DFT results

We ran r²SCAN+rVV10 on Bi<sub>4</sub>Ti (P4/mcc, #124) and found that its imaginary dielectric function ε<sub>2</sub> (interband only) at 0.5 eV is 85, its imaginary dielectric function ε<sub>2</sub> (interband only) at 0.75 eV is 46, its imaginary dielectric function ε<sub>2</sub> (interband only) at 1 eV is 35, its imaginary dielectric function ε<sub>2</sub> (interband only) at 1.25 eV is 26, its imaginary dielectric function ε<sub>2</sub> (interband only) at 1.5 eV is 26 and its imaginary dielectric function ε<sub>2</sub> (interband only) at 2 eV is 29. When Cu<sub>2</sub>InPt<sub>6</sub> (P4<sub>2</sub>/mnm, #136) is calculated with r2SCAN meta-GGA, the imaginary dielectric function ε<sub>2</sub> (interband only) at 0.5 eV is 130, the imaginary dielectric function ε<sub>2</sub> (interband only) at 0.75 eV is 104, the imaginary dielectric function ε<sub>2</sub> (interband only) at 1 eV is 67, the imaginary dielectric function ε<sub>2</sub> (interband only) at 1.25 eV is 48, the imaginary dielectric function ε<sub>2</sub> (interband only) at 1.5 eV is 37 and the imaginary dielectric function ε<sub>2</sub> (interband only) at 2 eV is 23. We ran r2SCAN meta-GGA on AuIn<sub>3</sub>Pd<sub>2</sub>Y<sub>3</sub> (P-62m, #189) and found that its imaginary dielectric function ε<sub>2</sub> (interband only) at 3 eV is 11 and its imaginary dielectric function ε<sub>2</sub> (interband only) at 5 eV is 6.6. We ran r2SCAN meta-GGA on B<sub>4</sub>Ca<sub>2</sub>Ni<sub>2</sub>Rh<sub>3</sub> (Fmmm, #69) and found that its imaginary dielectric function ε<sub>2</sub> (interband only) at 3 eV is 9.0 and its imaginary dielectric function ε<sub>2</sub> (interband only) at 5 eV is 7.7. We ran r2SCAN meta-GGA on Ag<sub>3</sub>ScSn<sub>4</sub>Sr<sub>2</sub> (P-4m2, #115) and found that its imaginary dielectric function ε<sub>2</sub> (interband only) at 0.5 eV is 24, its imaginary dielectric function ε<sub>2</sub> (interband only) at 0.75 eV is 24, its imaginary dielectric function ε<sub>2</sub> (interband only) at 1 eV is 17, its imaginary dielectric function ε<sub>2</sub> (interband only) at 1.25 eV is 19, its imaginary dielectric function ε<sub>2</sub> (interband only) at 1.5 eV is 19 and its imaginary dielectric function ε<sub>2</sub> (interband only) at 2 eV is 15. We ran r2SCAN meta-GGA on Sc4MgAgAl2 (R-3m) and found that its imaginary dielectric function ε<sub>2</sub> (interband only) at 0.5 eV is 54, its imaginary dielectric function ε<sub>2</sub> (interband only) at 0.75 eV is 29, its imaginary dielectric function ε<sub>2</sub> (interband only) at 1 eV is 19, its imaginary dielectric function ε<sub>2</sub> (interband only) at 1.25 eV is 29, its imaginary dielectric function ε<sub>2</sub> (interband only) at 1.5 eV is 29 and its imaginary dielectric function ε<sub>2</sub> (interband only) at 2 eV is 19. When Co<sub>2</sub>Zn (I4/mmm, #139) is calculated with r2SCAN meta-GGA, the imaginary dielectric function ε<sub>2</sub> (interband only) at 0.5 eV is 29, the imaginary dielectric function ε<sub>2</sub> (interband only) at 0.75 eV is 17, the imaginary dielectric function ε<sub>2</sub> (interband only) at 1 eV is 15, the imaginary dielectric function ε<sub>2</sub> (interband only) at 1.25 eV is 17, the imaginary dielectric function ε<sub>2</sub> (interband only) at 1.5 eV is 16 and the imaginary dielectric function ε<sub>2</sub> (interband only) at 2 eV is 16. When Ca2Mg3Pt2Ga (Cm) is calculated with r2SCAN meta-GGA, the imaginary dielectric function ε<sub>2</sub> (interband only) at 0.5 eV is 103, the imaginary dielectric function ε<sub>2</sub> (interband only) at 0.75 eV is 55, the imaginary dielectric function ε<sub>2</sub> (interband only) at 1 eV is 31, the imaginary dielectric function ε<sub>2</sub> (interband only) at 1.25 eV is 21, the imaginary dielectric function ε<sub>2</sub> (interband only) at 1.5 eV is 18 and the imaginary dielectric function ε<sub>2</sub> (interband only) at 2 eV is 10. We ran r2SCAN meta-GGA on NiPd<sub>2</sub>Te<sub>4</sub> (C2/m, #12) and found that its imaginary dielectric function ε<sub>2</sub> (interband only) at 0.5 eV is 134, its imaginary dielectric function ε<sub>2</sub> (interband only) at 0.75 eV is 81, its imaginary dielectric function ε<sub>2</sub> (interband only) at 1 eV is 51, its imaginary dielectric function ε<sub>2</sub> (interband only) at 1.25 eV is 33, its imaginary dielectric function ε<sub>2</sub> (interband only) at 1.5 eV is 23 and its imaginary dielectric function ε<sub>2</sub> (interband only) at 2 eV is 15. When AlMg<sub>2</sub>Sc (Cmcm, #63) is calculated with r2SCAN meta-GGA, the imaginary dielectric function ε<sub>2</sub> (interband only) at 3 eV is 12 and the imaginary dielectric function ε<sub>2</sub> (interband only) at 5 eV is 6.5. When Ca2YNi6Zn9 (P6/mmm) is calculated with r2SCAN meta-GGA, the imaginary dielectric function ε<sub>2</sub> (interband only) at 0.5 eV is 81, the imaginary dielectric function ε<sub>2</sub> (interband only) at 0.75 eV is 47, the imaginary dielectric function ε<sub>2</sub> (interband only) at 1 eV is 33, the imaginary dielectric function ε<sub>2</sub> (interband only) at 1.25 eV is 22, the imaginary dielectric function ε<sub>2</sub> (interband only) at 1.5 eV is 17 and the imaginary dielectric function ε<sub>2</sub> (interband only) at 2 eV is 15. We ran r2SCAN meta-GGA on Ca<sub>2</sub>NiPt<sub>4</sub>Sn<sub>3</sub> (P-4m2, #115) and found that its imaginary dielectric function ε<sub>2</sub> (interband only) at 3 eV is 7.6 and its imaginary dielectric function ε<sub>2</sub> (interband only) at 5 eV is 7.4. We ran r2SCAN meta-GGA on MgY<sub>2</sub> (Cmcm, #63) and found that its imaginary dielectric function ε<sub>2</sub> (interband only) at 3 eV is 9.1 and its imaginary dielectric function ε<sub>2</sub> (interband only) at 5 eV is 4.8. We ran r2SCAN meta-GGA on B<sub>6</sub>Sc<sub>2</sub>W (P6/mmm, #191) and found that its imaginary dielectric function ε<sub>2</sub> (interband only) at 0.5 eV is 43, its imaginary dielectric function ε<sub>2</sub> (interband only) at 0.75 eV is 37, its imaginary dielectric function ε<sub>2</sub> (interband only) at 1 eV is 33, its imaginary dielectric function ε<sub>2</sub> (interband only) at 1.25 eV is 30, its imaginary dielectric function ε<sub>2</sub> (interband only) at 1.5 eV is 26 and its imaginary dielectric function ε<sub>2</sub> (interband only) at 2 eV is 21. When SbSc<sub>4</sub>SeTe<sub>2</sub> (P2/m, #10) is calculated with r2SCAN meta-GGA, the imaginary dielectric function ε<sub>2</sub> (interband only) at 0.5 eV is 23, the imaginary dielectric function ε<sub>2</sub> (interband only) at 0.75 eV is 18, the imaginary dielectric function ε<sub>2</sub> (interband only) at 1 eV is 15, the imaginary dielectric function ε<sub>2</sub> (interband only) at 1.25 eV is 11, the imaginary dielectric function ε<sub>2</sub> (interband only) at 1.5 eV is 8.6 and the imaginary dielectric function ε<sub>2</sub> (interband only) at 2 eV is 7.0. We ran r2SCAN meta-GGA on B<sub>6</sub>ScTi<sub>2</sub> (P6/mmm, #191) and found that its imaginary dielectric function ε<sub>2</sub> (interband only) at 3 eV is 15 and its imaginary dielectric function ε<sub>2</sub> (interband only) at 5 eV is 9.3.